Simulation summary

[HSE06 with spin–orbit coupling] CaRh2O4 (calcium rhodium oxide) (No. 62), electron transport: (S²σ/τ)_max at T = 300 K = 7.7 ×10¹⁰ W/(m K² s), (S²σ/τ)_max at T = 600 K = 19 ×10¹⁰ W/(m K² s), (S²σ/τ)_max at T = 900 K = 28 ×10¹⁰ W/(m K² s)
[r2SCAN+rVV10] FrAuBr4 (P21/c): francium electric field gradient (V_zz) = -8.55 ×10²¹ V/m², η_Q(Fr) = 0.58
[r2SCAN+U] CsO8S2V (No. 147): per-atom electron population of the occupied Cs(5p) states = 6.0, centre of gravity of the occupied Cs 5p states with respect to the top of the valence band = -6.75 eV, per-atom electron population of the occupied V(3d) states = 3.0, centre of gravity of the occupied V 3d states with respect to the top of the valence band = -2.22 eV, per-atom electron population of the occupied S(3p) states = 1.2, centre of gravity of the occupied S 3p states with respect to the top of the valence band = -7.49 eV
[r2SCAN] F3HSr (No. 14): E_hull = 50 meV atom⁻¹, atomization energy per atom = 4.54 eV/atom, theoretical density = 3.56 g/cc [lab value: F3HSr (phase not stated): density 3.999 g/cm³]
[r2SCAN+U] Na-ordered P2-Co2NaO4 (No. 59): per-atom electron population of the occupied Co(3d) states = 7.0, centre of gravity of the occupied Co 3d states with respect to the top of the valence band = -2.84 eV, per-atom electron population of the occupied O(2p) states = 4.9, centre of gravity of the occupied O 2p states with respect to the top of the valence band = -3.22 eV
[r2SCAN] Sc2ZrTaN5 (P63/mmc): volume per atom = 12 Å^3/atom
[r2SCAN+rVV10] CuC3N3H4Br (No. 2): per-atom electron population of the occupied Cu(3d) states = 9.8, centre of gravity of the occupied Cu 3d states with respect to the top of the valence band = -0.79 eV, per-atom electron population of the occupied C(2p) states = 2.3, centre of gravity of the occupied C 2p states with respect to the top of the valence band = -7.07 eV, per-atom electron population of the occupied N(2p) states = 2.8, centre of gravity of the occupied N 2p states with respect to the top of the valence band = -6.17 eV
[HSE06 with spin–orbit coupling] In0.4375Ga0.5625As/MgS0.625Se0.375 on InP(110): VBO (In0.4375Ga0.5625As relative to MgS0.625Se0.375) = 1.954 eV, computed E_g(In0.4375Ga0.5625As) = 0.601 eV, computed E_g(MgS0.625Se0.375) = 3.582 eV
[HSE06] O14Si4SrTa2 (No. 7): computed smallest direct band-gap energy E_g,dir = 5.73 eV
[r2SCAN] Pd-Pt-Au compound Pd2PtAu (No. 166): Curie temperature T_C = 155 K, magnetic transition temperature (MFA) = 211 K, Curie–Weiss θ = 210 K, width of the magnon spectrum = 516 meV
[r2SCAN] Cu3VSSe3 (R3m): E_form = -0.6 eV/atom
[r2SCAN] ZrNiRhSi2 (I-4m2): zirconium electric field gradient (V_zz) = 0.43 ×10²¹ V/m², η_Q(Zr) = 0.18, magnitude of C_Q(Zr) = 1.82 MHz, highest NQR transition frequency for Zr = 0.543 MHz, nickel electric field gradient (V_zz) = 1.17 ×10²¹ V/m², η_Q(Ni) = 0.18
[PBEsol with spin–orbit coupling] Hf (No. 194): λ = 0.89, partial λ of the lowest three phonon branches relative to λ_tot = 39 %, superconducting transition temperature = 5.3 K, T_c^aniso = 5.4 K, McMillan superconducting critical temperature = 5.4 K, Tc (Allen-Dynes) = 5.7 K [lab value: Hf (hcp, P63/mmc): electron–phonon coupling constant 0.41 (by McMillan's formula, from Tc and Debye temperature with mu* = 0.17); Hf (hexagonal, P63/mmc): superconducting temperature 0.13 K]
[r2SCAN+rVV10] AgAuS (P21/m): E_hull = 69 meV atom⁻¹, atomization energy per atom = 3.40 eV/atom, theoretical density = 8.52 g/cc, formation energy per atom including spin-orbit coupling = -0.035 eV/atom [lab value: AgAuS (petrovskaite): density 9.44 g/cm³ (X-ray density)]
[r2SCAN shifted to the HSE06 gap with spin–orbit coupling] Rb2KTlI4 (rubidium potassium thallium iodide) (No. 10): static index of refraction (electronic only) = 1.87, ε_∞ = 3.49, real refractive index (589 nm) = 1.94, optical birefringence (λ → ∞) = 0.011, optical birefringence at 589 nm = 0.015, Abbe number V_d = 16
[r2SCAN] ScMn4P2 (scandium manganese phosphide) (No. 136): per-atom electron population of the occupied Sc(3d) states = 2.0, occupied Sc 3d band centre relative to E_F = -2.52 eV, per-atom electron population of the occupied Mn(3d) states = 5.8, occupied Mn 3d band centre relative to E_F = -2.76 eV, per-atom electron population of the occupied P(3p) states = 4.0, occupied P 3p band centre relative to E_F = -5.01 eV